Calculated properties

compound & space group & method & remark & theoretical E_onset − Eg [eV] & direct absorption edge (α = 10 μm⁻¹) [eV] & direct-transition absorption coefficient α(589 nm) [per μm] & maximum theoretical PV efficiency for a 0.5-micrometer-thick absorber (direct absorption only) [%] \\
\hline
In₂VF₄ & I4/mmm & r²SCAN+U shifted to the HSE06 gap & - & 0.55 & 3.80 & 1.4 & 19.6 \\
Rb₂PdCrS₄ & Fddd & r²SCAN+rVV10 shifted to the HSE06 gap & - & 0.24 & 1.93 & 10 & 26.6 \\
C7H6S5 & P-1 & r²SCAN+rVV10 shifted to the HSE06 gap & - & 0.13 & 2.27 & 0.00 & 15.9 \\
SrAg₂SnSe₄ & I222 & r²SCAN+rVV10 shifted to the HSE06 gap & - & 1.16 & 2.50 & 2.7 & 7.5 \\
C₁₃H₁₀N₄S & C2/c & r²SCAN+rVV10 shifted to the HSE06 gap & - & 0.02 & 2.68 & 0.00 & 12.1 \\
Tl₃ErBi₂S₆ & C2/m & r²SCAN+rVV10 shifted to the HSE06 gap & 4f levels left out & 0.64 & 2.56 & 0.57 & 13.0 \\
AlAs & P42/mnm & r²SCAN shifted to the HSE06 gap & - & 0.87 & 3.37 & 0.00 & 4.7 \\
SrPtP₂O₇ & Imma & r²SCAN shifted to the HSE06 gap & - & 2.13 & 4.45 & 0.00 & 0.4 \\
Ag2TcCl6 & R-3 & r²SCAN+rVV10 shifted to the HSE06 gap & - & 0.09 & 2.88 & 0.00 & 8.3 \\
GaTiV₃Se₈ & R3m & r²SCAN shifted to the HSE06 gap & - & 0.25 & 1.37 & 24 & 24.9 \\
Sr₂Ca₂Bi₂O & I4/mmm & r²SCAN shifted to the HSE06 gap+SOC & - & 0.18 & 1.93 & 13 & 22.8 \\
Sr2AuAs & R-3m & r²SCAN+rVV10 shifted to the HSE06 gap & - & 0.47 & 1.62 & 21 & 10.6 \\